With DFT (PBEsol), we obtain for TaRh2 in Cmcm (remark: without LO-TO splitting) an ω_max(Γ) of 228 1/cm.
Calculations on the (201) surface plane of FOY in Pnma (OF termination above O, from the bulk band edges) with HSE06 hybrid DFT yield a surface ionization potential of 7.62 eV.